Computed values

Compound; Symmetry; System; Theory; Remark; Result
ZnInGaO4; R3m, rhombohedral; Sc-for-Zn substitution; r2SCAN with HSE06 band edges; further charges may be stable; (0/+) level's depth below the conduction band minimum 0.03 eV
cassiterite (SnO2); -; As-for-Sn substitution; DD-RSH-CAM; -; (0/+) level's depth below the conduction band minimum 0.03 eV
chalcopyrite MgSnSb2; -; Nb-for-Sn substitution; DD-RSH-CAM; -; (0/+) level's depth below the conduction band minimum 0.98 eV
double perovskite Sr2InTaO6; -; Sr-site vacancy; r2SCAN with HSE06 band edges; -; "(+/2+) level's depth below the conduction band minimum 5.11 eV; (2−/−) level relative to the valence band maximum 1.33 eV; (2−/−) level's depth below the conduction band minimum 4.52 eV"
BeCN2; I-42d, tetragonal; P-for-N substitution; r2SCAN with HSE06 band edges; further charges may be stable; "(2+/4+) level's depth below the conduction band minimum 5.15 eV; (+/2+) level relative to the valence band maximum 0.85 eV; (+/2+) level's depth below the conduction band minimum 4.96 eV; (0/+) level relative to the valence band maximum 1.47 eV; (0/+) level's depth below the conduction band minimum 4.33 eV"